Simulation summary

Formula, Space group, Method, Remark, Result
hexagonal IrCo3, #187, revPBE, -, unit-cell volume 49.49 Å³; number of atoms in the cell 4
ZnIn2SnP4, Fmm2, DFT (PBEsol), -, unit-cell volume (32 atoms) 762.3 Å³; volume per atom 23.82 Å³
monoclinic Mg2PbGeO4, #8, DFT (r2SCAN), -, unit-cell volume 212.1 Å³; number of atoms in the cell 16
tetragonal CsBe4P3, #123, DFT (PBEsol), -, unit-cell volume (Z = 1) 132.1 Å³; volume per atom 16.51 Å³
hexagonal SnTaN2, #194, DFT (r2SCAN), -, unit-cell volume 110.1 Å³; number of atoms in the cell 8
trigonal LuYO3, #156, DFT (PBE), -, unit-cell volume 66.12 Å³; number of atoms in the cell 5
orthorhombic DyIn3O6, #54, DFT (r2SCAN), -, unit-cell volume (Z = 8) 1085 Å³; volume per atom 13.56 Å³
hexagonal Hf9Os3PtSi, #194, DFT (r2SCAN), -, unit-cell volume 535.4 Å³; number of atoms in the cell 28; volume per atom 19.12 Å³
hexagonal Ir2Sn3, #194, DFT (r2SCAN), -, unit-cell volume (10 atoms) 206.6 Å³
cubic Li2NiAl, #216, DFT (r2SCAN), -, unit-cell volume 203.4 Å³; number of formula units Z 4
IrCo2Ni, I4/mmm, DFT (r2SCAN), "doubtful: a missing or small moment may come from starting with too little spin, or none", unit-cell volume (8 atoms) 89.59 Å³; volume per atom 11.20 Å³
orthorhombic MnFeP2, #26, r²SCAN+rVV10, -, unit-cell volume (Z = 2) 93.92 Å³